First-principles data

BaMg$_{3}$Al in No. 11 was studied in r2SCAN meta-GGA, where its energy of formation equals -0.09 eV/atom.

Within r2SCAN meta-GGA, Ca$_{2}$(O$_{2}$)F$_{5}$ in No. 65 is found to have an energy of formation of -2.73 eV/atom.

Within r2SCAN meta-GGA, Ir5RhAl6 in Cmmm is found to have an energy of formation of -1.06 eV/atom.

BaLa$_{3}$Se$_{4}$ in No. 65 was studied in r²SCAN+rVV10, where its energy of formation equals -2.27 eV/atom.

Within r²SCAN+rVV10, FrCaI3 in P63/mmc is found to have an energy of formation of -1.82 eV/atom.

Within r2SCAN meta-GGA, BaRh$_{3}$Ge$_{2}$ in No. 191 is found to have an energy of formation of -0.71 eV/atom.

Within r2SCAN meta-GGA, K3Li2AlF9 in P-3m1 is found to have an energy of formation of -3.13 eV/atom.

VOCl$_{2}$Br in No. 12 was studied in r²SCAN+D3(BJ), where its energy of formation equals -1.55 eV/atom.